1. Hf3Zr4N7 (R3), neutral Zr vacancy (site 2 of 2), 28-atom cell, from the pure elements: PET-MAD-S 1.6 (machine-learned potential) formation energy 2.06 eV
2. Al3 Rh2 Ru1 (P4/mmm, no. 123), neutral point defect B_i, 24-atom supercell, elemental reference states: DFT-r2SCAN formation energy 2.26 eV
3. IrRh2Al3 (P4/mmm), neutral Ir-on-Al antisite (next to 8 Rh), 24-atom cell, from the pure elements: DFT-HSE06 (remark: doubtful: it includes the strain energy of another functional's geometry) formation energy 4.19 eV
4. Pt4 Si1 (P4/nmm, no. 129), neutral point defect V_Pt (12-fold site), 40-atom supercell, Si-rich conditions: DFT-r2SCAN formation energy 0.54 eV
5. Ni3 Y1 Zn2 (Cmmm, no. 65), neutral point defect O_i, 36-atom supercell, elemental reference states: SCAN+rVV10 (remark: doubtful: it includes the strain energy of another functional's geometry) formation energy -1.96 eV
6. N7 Nb2 Ta2 Ti3 (Cm, no. 8), neutral point defect V_Ta (site 1 of 2), 42-atom supercell, elemental reference states: DFT-HSE06 (remark: doubtful: it includes the strain energy of another functional's geometry) formation energy 2.81 eV
7. C4 Ir1 Sc3 (Immm, no. 71), neutral point defect V_Sc, Wyckoff position 2a at (0, 0, 0), Sc-rich limit: DFT-r2SCAN formation energy 3.95 eV
8. Ga4 In4 S1 Se7 (P1, no. 1), neutral point defect S_Se (site 1 of 7), 32-atom supercell, elemental reference states: DFT (LDA) (remark: doubtful: it includes the strain energy of another functional's geometry) formation energy -0.17 eV
9. Al1 C1 Ti2 (R-3m, no. 166), neutral point defect V_C, C-rich growth conditions: DFT-r2SCAN formation energy 3.24 eV
10. Rb2K2OBr2 (I4/mmm), neutral K interstitial, 35-atom cell, from the pure elements: DFT-r2SCAN (remark: doubtful) formation energy 1.63 eV
11. Bi1 Pd14 Zr1 (P4/mmm, no. 123), neutral point defect N_i, 32-atom supercell, elemental reference states: DFT (LDA) (remark: doubtful: it includes the strain energy of another functional's geometry) formation energy 0.76 eV
12. MnGaAl (P42/mmc), neutral H interstitial, 24-atom cell, from the pure elements: MACE-MPA-0 (machine-learned potential) formation energy 0.10 eV